First-principles data

rubidium potassium sodium chloride (Rb$_{3}$K$_{4}$NaCl$_{8}$) in R-3m, rhombohedral
functional: r2SCAN+rVV10
nearest neighbours (Na–Cl): 3.03 Å
nearest neighbours (K–Cl): 3.09 Å
nearest neighbours (Rb–Cl): 3.21 Å

intermetallic Fe$_{2}$Ga$_{3}$ in I4/mmm, tetragonal
functional: DFT-r2SCAN
theoretical band gap: 0.0 eV

As1 Ca8 I4 P3 in R-3m, rhombohedral, $\mathrm{V_{I}}$, site 9d at 0.5 0 0.5
functional: r2SCAN+rVV10 with HSE06 band edges
zero phonon line (hole capture at charge 0): 1.32 eV
relaxation energy (hole capture at charge 0): 0.38 eV
mean phonon energy (hole capture at charge 0): 25 meV
lower bound on the Huang Rhys factor (hole capture at charge 0): 15.3
classical barrier to nonradiative capture (hole capture at charge 0): 0.58 eV
emission peak if radiative (hole capture at charge 0): 0.94 eV

amorphous Si60B22Al18 oxynitride with 41% N
functional: r2SCAN+rVV10
remark: a learned potential made the glass
electronic dielectric constant: 2.93
static dielectric constant: 5.90